Calculated properties

As1 In1 Se3 (Cmc21), electrons as charge carriers
functional: HSE06 + SOC
maximum PF/τ at 300 K with a Seebeck coefficient of at least 100 μV/K in magnitude: 5.2 ×10¹⁰ W/(m K² s)
maximum PF/τ at 600 K with a Seebeck coefficient of at least 100 μV/K in magnitude: 32 ×10¹⁰ W/(m K² s)

Ba1 Ca1 Si1 (Pnma), electrons as charge carriers
functional: HSE06 + SOC
maximum PF/τ at 600 K with a Seebeck coefficient of at least 100 μV/K in magnitude: 7.8 ×10¹⁰ W/(m K² s)

SnS (Cmc21), holes
functional: HSE06 + SOC
maximum power factor divided by relaxation time at 300 K: 10 ×10¹⁰ W/(m K² s)
maximum power factor divided by relaxation time at 600 K: 35 ×10¹⁰ W/(m K² s)
maximum power factor divided by relaxation time at 900 K: 63 ×10¹⁰ W/(m K² s)

AgC5O3NH4S (C2), electrons as charge carriers
functional: r²SCAN + SOC
maximum power factor divided by relaxation time at 300 K: 11 ×10¹⁰ W/(m K² s)
maximum power factor divided by relaxation time at 600 K: 17 ×10¹⁰ W/(m K² s)
maximum power factor divided by relaxation time at 900 K: 18 ×10¹⁰ W/(m K² s)

Ag1 Co1 S2 (R-3m), electrons as charge carriers
functional: HSE06 + SOC
maximum power factor divided by relaxation time at 300 K: 19 ×10¹⁰ W/(m K² s)
maximum power factor divided by relaxation time at 600 K: 71 ×10¹⁰ W/(m K² s)
maximum power factor divided by relaxation time at 900 K: 130 ×10¹⁰ W/(m K² s)

Ge1 In2 Mg1 N4 (I-42m), valence-band holes
functional: HSE06 + SOC
maximum PF/τ at 300 K with a Seebeck coefficient of at least 100 μV/K in magnitude: 16 ×10¹⁰ W/(m K² s)

thortveitite-type Sc2Ge2O7 (C2/m), electrons
functional: HSE06 + SOC
maximum PF/τ at 300 K with a Seebeck coefficient of at least 100 μV/K in magnitude: 4.0 ×10¹⁰ W/(m K² s)

S3 Sc2 (P-1), valence-band holes
functional: HSE06 + SOC
maximum power factor divided by relaxation time at 300 K: 6.3 ×10¹⁰ W/(m K² s)
maximum power factor divided by relaxation time at 600 K: 18 ×10¹⁰ W/(m K² s)
maximum power factor divided by relaxation time at 900 K: 33 ×10¹⁰ W/(m K² s)

Ba1 O8 Si3 Zn1 (P-1), valence-band holes
functional: HSE06 + SOC
remark: The holes are so heavy that they may hop rather than move in bands, which the calculation assumes
maximum power factor divided by relaxation time at 300 K: 5.5 ×10¹⁰ W/(m K² s)
maximum power factor divided by relaxation time at 600 K: 5.8 ×10¹⁰ W/(m K² s)
maximum power factor divided by relaxation time at 900 K: 5.5 ×10¹⁰ W/(m K² s)

N2 Sc1 Y1 (R-3m), valence-band holes
functional: r²SCAN + SOC
remark: The undoped crystal's own electrons and holes change the coefficient by 10 μV/K or more up to 10¹⁹ per cm³ at 600 K and up to 10¹⁹ at 900 K, and the second set's often at heavier doping and lower temperature too. Those values, of which some even have their sign reversed, hang on the gap, and on giving electrons and holes the same relaxation time. r2SCAN usually makes a gap too narrow. HSE06 gives these bands a gap of 0.94 eV
maximum power factor divided by relaxation time at 300 K: 10 ×10¹⁰ W/(m K² s)
maximum power factor divided by relaxation time at 600 K: 30 ×10¹⁰ W/(m K² s)
maximum power factor divided by relaxation time at 900 K: 61 ×10¹⁰ W/(m K² s)

Cd1 K1 Sb1 (P4/nmm), electrons as charge carriers
functional: r²SCAN + SOC
remark: The undoped crystal's own electrons and holes change the coefficient by 10 μV/K or more up to 10¹⁹ per cm³ at 300 K, up to 10²⁰ at 600 K and up to 10²⁰ at 900 K, and the second set's often at heavier doping and lower temperature too. Those values hang on the gap, and on giving electrons and holes the same relaxation time. r2SCAN usually makes a gap too narrow. HSE06 gives these bands a gap of 0.14 eV
maximum power factor divided by relaxation time at 300 K: 4.2 ×10¹⁰ W/(m K² s)
maximum power factor divided by relaxation time at 600 K: 6.4 ×10¹⁰ W/(m K² s)
maximum power factor divided by relaxation time at 900 K: 8.5 ×10¹⁰ W/(m K² s)

B3 Ge1 (Imma), valence-band holes
functional: r²SCAN + SOC
maximum power factor divided by relaxation time at 300 K: 26 ×10¹⁰ W/(m K² s)
maximum power factor divided by relaxation time at 600 K: 47 ×10¹⁰ W/(m K² s)
maximum power factor divided by relaxation time at 900 K: 57 ×10¹⁰ W/(m K² s)

Ag2 O6 Te1 Zr1 (R-3), electrons as charge carriers
functional: HSE06 + SOC
maximum power factor divided by relaxation time at 300 K: 9.1 ×10¹⁰ W/(m K² s)
maximum power factor divided by relaxation time at 600 K: 29 ×10¹⁰ W/(m K² s)
maximum power factor divided by relaxation time at 900 K: 53 ×10¹⁰ W/(m K² s)

Cd1 Hg1 Te2 (Cm), valence-band holes
functional: HSE06 + SOC
maximum power factor divided by relaxation time at 300 K: 4.9 ×10¹⁰ W/(m K² s)
maximum power factor divided by relaxation time at 600 K: 14 ×10¹⁰ W/(m K² s)
maximum power factor divided by relaxation time at 900 K: 27 ×10¹⁰ W/(m K² s)

Ba2InGaS5 (Cmc21), holes
functional: HSE06 + SOC
maximum power factor divided by relaxation time at 300 K: 5.2 ×10¹⁰ W/(m K² s)
maximum power factor divided by relaxation time at 600 K: 13 ×10¹⁰ W/(m K² s)
maximum power factor divided by relaxation time at 900 K: 18 ×10¹⁰ W/(m K² s)

LaY2N3 (C2/m), electrons
functional: r²SCAN + SOC
remark: The undoped crystal's own electrons and holes change the coefficient by 10 μV/K or more up to 10¹⁸ per cm³ at 600 K and up to 10¹⁹ at 900 K, and the second set's often at heavier doping and lower temperature too. Those values hang on the gap, and on giving electrons and holes the same relaxation time. r2SCAN usually makes a gap too narrow. HSE06 gives these bands a gap of 1.04 eV
maximum power factor divided by relaxation time at 300 K: 9.2 ×10¹⁰ W/(m K² s)
maximum power factor divided by relaxation time at 600 K: 25 ×10¹⁰ W/(m K² s)
maximum power factor divided by relaxation time at 900 K: 44 ×10¹⁰ W/(m K² s)